Computed values

Ca4Al3CrSiBO14 (space group P1) by r2SCAN+U -> Vzz at the Cr nucleus -1.22 ×10²¹ V/m², EFG asymmetry parameter η at the Cr site 0.62, Cr quadrupolar coupling magnitude 4.43 MHz, highest nuclear quadrupole resonance frequency of chromium 2.36 MHz, Vzz at the Si nucleus -2.68 ×10²¹ V/m², EFG asymmetry parameter η at the Si site 0.08
R-3m PdCoO2(0001) on R-3m Bi2Te3(0001) by r2SCAN+rVV10 -> shortest film–substrate distance 2.46 angstrom
trigonal La2O2S(0001)/orthorhombic Ta3N5(001) stack by r2SCAN+rVV10 -> W_sep 1.60 J m-2, shortest film–substrate distance 2.03 angstrom, interfacial dipole energy -0.55 eV
Rb2GeSb2 (space group Ibam), constrained to the Rb2SnSb2 lattice by hybrid DFT (HSE06) -> calculated lowest direct bandgap 1.183 eV, Voigt–Reuss–Hill shear modulus 7.08 GPa, VRH Young's modulus 17.40 GPa, Poisson's ratio from the Hill-averaged bulk and shear moduli 0.229, longitudinal sound velocity vl (polycrystalline) 2.342 km s⁻¹, transverse sound velocity vt of the polycrystalline aggregate 1.388 km s⁻¹
Co5Ni2 (space group C2/m) by DFT (r2SCAN) -> modulus of elasticity in shear 95.4 GPa, Young modulus 250 GPa, Poisson's ratio 0.31, density ρ 9.17 g/cc, bulk modulus (K) 221 GPa, universal elastic anisotropy index 2.1
C8H22Br2Si3 (space group C2/c) by DFT (r2SCAN) -> Eg (r2SCAN, no SOC) 4.10 eV
Fr2Pt3O8 (space group C2/m) by DFT (r2SCAN) -> absolute local spin moment on Pt including SOC 0.20 μ_B
LaRu2P2 (space group I4/mmm) by DFT (r2SCAN) -> mean Bader effective charge QB of La 1.59 e, mean Bader effective charge QB of Ru -0.21 e, mean Bader effective charge QB of P -0.59 e
CuAlZrS4 (space group Imma) by r2SCAN with spin–orbit coupling (remark: The undoped crystal's own electrons and holes change the coefficient by 10 μV/K or more up to 10¹⁸ per cm³ at 300 K, up to 10¹⁹ at 600 K and up to 10²⁰ at 900 K, and the second set's often at heavier doping and lower temperature too. Those values, of which some even have their sign reversed, hang on the gap, and on giving electrons and holes the same relaxation time. r2SCAN usually makes a gap too narrow. HSE06 gives these bands a gap of 0.86 eV) -> S (undoped, 300 K) -171 μV K⁻¹, S (undoped, 600 K) -66 μV K⁻¹, S (undoped, 900 K) -46 μV K⁻¹
brownmillerite Sr2In2O5 (space group Ima2) by hybrid DFT (HSE06) -> high-frequency dielectric constant 3.62, refractive index 1.90, linear birefringence 0.032, sub-bandgap reflectance 0.097, electronic polarisability 15.6 Å³ per formula unit
NiHfS3 (space group P3m1) by r2SCAN+rVV10 -> density ρ 5.90 g/cc, E_hull (compound itself excluded from the hull) 30 meV atom⁻¹, cohesive energy (E_coh) 5.42 eV atom⁻¹, total density of states (TDOS) at EF 0.07 per eV per atom
Ho3Ru2Ge3 (space group Cmcm), (010) surface, ending in 2 Ho over 2 Ge by DFT (r2SCAN) -> work function φ 3.01 eV